## AgFeF$_4$ (Pmna, orthorhombic)
hybrid DFT (HSE06) results
maximum absolute site-projected moment within Fe spheres: 4.06 μ_B
maximum absolute site-projected moment within F spheres: 0.11 μ_B

## V$_4$Ru$_6$ZnIn (I4/mmm, tetragonal)
DFT (r2SCAN) results
crystallographic density D$_x$: 9.849 g/cm^3
mean NN distance: 2.564 Å
average nearest-neighbor distance around Zn (CN = 14): 2.870 Å
average nearest-neighbor distance around In (CN = 14): 2.874 Å

## P$\bar{6}$m2 WC(10$\bar{1}$0) deposited on C2/c Y$_2$SiO$_5$(10$\bar{1}$)
r2SCAN+rVV10 results
shortest nearest-neighbor distance across the interface: 1.48 Å
interfacial dipole shift: 1.54 eV

## ZnNi$_3$O$_7$ (R$\bar{3}$, rhombohedral)
r2SCAN+U results
absolute value of eQV_zz/h at the nickel nucleus: 5.40 MHz
highest NQR transition frequency for Ni: 2.82 MHz

## Ca$_2$Ag$_6$Ga$_3$ (P$\bar{6}$2m, hexagonal)
DFT (r2SCAN) results
width of the hyperbolic frequency range: 0.00 eV
interband ε$_2$ averaged over 800–2500 nm: 39

## Yb on c-BN(110)
r2SCAN with HSE06 band edges results
remark: this method failed its lab check
Schottky barrier to the conduction band: 1.81 eV
Schottky barrier to the valence band: 3.98 eV

## K3VCl6 (P21/c)
r2SCAN+U+rVV10 results
V/N: 27.4 Å³/atom

## La2AlSi2 (P4/mbm)
DFT (r2SCAN) results
elastic constant C$_{11}$: 87.4 GPa
elastic constant C$_{12}$: 39.1 GPa
elastic constant C$_{13}$: 59.4 GPa
elastic constant C$_{33}$: 146 GPa
elastic constant C$_{44}$: 77.3 GPa
elastic constant C$_{66}$: 55.3 GPa

## half-Heusler MgPtSb
DFT (r2SCAN) results
reflectance difference between polarizations at 633 nm: 0 points
average interband ε$_2$ from 800 to 2500 nm: 9.5
mean absorption cross section per unit volume of a small sphere in water at wavelengths from 700 to 1350 nm: 7.4 μm² per μm³
mean absorption cross section per unit volume of a small sphere in water at wavelengths from 400 to 700 nm: 25.7 μm² per μm³

## LuSi (Cmcm), on the lattice of HfSi
DFT (r2SCAN) results
softest optical mode frequency at q = 0 (negative if unstable): 131.2 cm⁻¹

## Ag$_8$Al$_3$ (C2/m, monoclinic)
DFT (r2SCAN) results
orbital-resolved DOS at E$_F$ for Ag 4d (eV⁻¹ per Ag atom): 0.050
orbital-resolved DOS at E$_F$ for Al 3p (eV⁻¹ per Al atom): 0.48

## Ti$_4$C (R$\bar{3}$m, rhombohedral), (10$\bar{1}$1) slab, slab thickness = 7.7 Å
DFT (r2SCAN) results
density of electronic states g(E) within roughly 0.2 eV on either side of the Fermi level: 0.944 states/eV per atom

## Mg3BeZn2S6 (Cm)
PET-OMAD-S (machine-learned potential) results
softest optical mode frequency at q = 0 (negative if unstable): 66.75 cm⁻¹

## SrNb2O6 (P21/c), electrons
HSE06 with spin–orbit coupling results
Seebeck coefficient at 600 K and a carrier concentration of 1e+18 cm⁻³: -713 μV K⁻¹
Seebeck coefficient at 600 K and a carrier concentration of 1e+19 cm⁻³: -514 μV K⁻¹
Seebeck coefficient at 600 K and a carrier concentration of 1e+20 cm⁻³: -318 μV K⁻¹
Seebeck coefficient at 600 K and a carrier concentration of 1e+21 cm⁻³: -136 μV K⁻¹

## amorphous Al–Hf–O (25 at.% Al, 12.5 at.% Hf and 62.5 at.% O), Co$_\text{Hf}$ center, arithmetic mean over sites
hybrid DFT (HSE06) results
remark: this method failed its lab check; a learned potential made the glass
charge-state transition level (0/−) referenced to the VBM: 1.03 eV
charge-state transition level (0/−) under the CBM: 4.71 eV
charge-state transition level (−/2−) referenced to the VBM: 2.42 eV
charge-state transition level (−/2−) under the CBM: 3.31 eV

## Ba$_2$Ni$_2$Sb$_2$N (C2/m, monoclinic)
DFT (r2SCAN) results
formation energy from the elements: -0.70 eV per atom